First-principles data

compound; space group; theory; remark; magnetic moment per formula unit [μB]
orthorhombic AgCr5O8; Pmna; r²SCAN; another spin order may be lower; 14.99
rhombohedral Ag2Cl6Re; R-3; r2SCAN+rVV10; not the ground state; 3.00
orthorhombic Cu5SnY12; Immm; r²SCAN; -; 0.00
delafossite AlAuO2; R-3m; HSE06; -; 0.00
1T-manganese(IV) oxide; -; BEEF-vdW; -; 3.0
GaP3N6; P43212; r2SCAN+rVV10; -; 0.00
MnTi7O16; Pmm2; r²SCAN; the magnetic order is undecided; 3.00
hexagonal Al2Sc; P63/mmc; r²SCAN; -; 0.00
tetragonal Co6Fe2H; I4/mmm; r²SCAN; -; 16.83
CsRbSn2O3; R-3m; r2SCAN+rVV10; -; 0.00
PtScO2; R-3m; r²SCAN; -; 0.00
orthorhombic CuNd2Sn6; Cmmm; r²SCAN; 4f moments left out; 0.00